Computed values

Task: estimate the DFT-r2SCAN result for Co₃FeN in Pm3̄m.
Answer: formation energy -0.01 eV per atom

Task: estimate the DFT-r2SCAN result for Dy2Ir3Ge5 in Ibam.
Answer: mean interband ε2 from 800 to 2500 nm 27

Q: What does DFT-r2SCAN give for Ni6SnTe2 in I4mm?
A: The Curie Weiss temperature is 28 K.

Q: What does DFT-r2SCAN give for As₂CoFe₂P₄ in P1̄?
A: The density is 6.09 g/cm³, the energy above competing phases is 52 meV/atom and the cohesive energy is 4.06 eV/atom.

Task: estimate the DFT-r2SCAN result for a neutral I vacancy (V_I) (next to 4 Na and 2 Rb) in I₅Na₄Rb in C2/m (30-atom cell).
Answer: mean outward shift of the defect site's first shell of neighbours -0.074 Å and largest shift of a host atom 0.170 Å

Task: estimate the DFT-HSE06 result for BaFGaO₄Sr₂ in I4/mcm.
Answer: theoretical least direct gap 5.86 eV and theoretical band gap with spin-orbit coupling 5.75 eV

Q: What does vdW-DF2 give for alpha-As₂Te₃ in C2/m?
A: The elastic constant C11 is 23.6 GPa, the elastic constant C12 is 7.1 GPa and the elastic constant C13 is 6.7 GPa.

Q: What does DFT-r2SCAN give for MgN₄WZn₂ in I4̄2m?
A: The electron Frohlich coupling is 0.996, the electron polaron binding is 73 meV, the electron polaron mass is 0.83 m_e and the mean longitudinal polar phonon is 73 meV.

Q: What does DFT-r2SCAN give for Al₂MnTi₅ in I4/mmm?
A: The elastic constant (C11) is 199 GPa, the elastic constant (C12) is 28.5 GPa, the elastic constant (C13) is 68.7 GPa, the elastic constant (C33) is 158 GPa, the elastic constant (C44) is 48.1 GPa and the elastic constant (C66) is 40.3 GPa.

Q: What does r2SCAN with spin–orbit coupling give for p-type transport in O₅Sn₂Zn in Cmcm?
A: The Seebeck coefficient at 900 K (doping 1e+18 per cm³) is 789 μV/K, the Seebeck coefficient at 900 K (doping 1e+19 per cm³) is 590 μV/K, the Seebeck coefficient at 900 K (doping 1e+20 per cm³) is 392 μV/K and the Seebeck coefficient at 900 K (doping 1e+21 per cm³) is 192 μV/K.

Task: estimate the r2SCAN with spin–orbit coupling result for CB electrons in BiRuSe in P2₁/c (remark: The undoped crystal's own electrons and holes change the coefficient by 10 μV/K or more up to 10¹⁹ per cm³ at 600 K and up to 10²⁰ at 900 K, and the second set's often at heavier doping and lower temperature too. Those values hang on the gap, and on giving electrons and holes the same relaxation time. r2SCAN usually makes a gap too narrow. HSE06 gives these bands a gap of 0.80 eV).
Answer: highest power factor over relaxation time (300 K) 11 ×10¹⁰ W/(m K² s), highest power factor over relaxation time (600 K) 32 ×10¹⁰ W/(m K² s) and highest power factor over relaxation time (900 K) 48 ×10¹⁰ W/(m K² s)

Task: estimate the r2SCAN+rVV10 result for a self-trapped hole (STH) in O₃Pb₂ in R3̄.
Answer: trapping energy 0.14 eV, level above valence band 0.90 eV and distortion energy 0.76 eV

Q: What does r2SCAN+rVV10 give for C₇H₁₀B₂O₅ in P1̄?
A: The electrons per atom (filled shells, O 2p) is 4.8 and the band centre from the valence band top (filled shells, O 2p) is -4.27 eV.

Task: estimate the DFT-r2SCAN result for Be₂CsF₆Na in C2/c.
Answer: electron mass (at 8° from [10−1]) 0.57 m_e and electron mass (across that direction) 0.56 m_e

Task: estimate the DFT-r2SCAN result for Ge₄La₂Ni₃Zn in P4̄m2.
Answer: mean Bader basin volume (La) 20.8 Å³, mean Bader basin volume (Ni) 14.9 Å³, mean Bader basin volume (Zn) 14.6 Å³ and mean Bader basin volume (Ge) 18.7 Å³

Task: estimate the DFT-r2SCAN result for N₃OsSr₃ in P6₃/m.
Answer: electrons outside the atoms per formula unit 0.23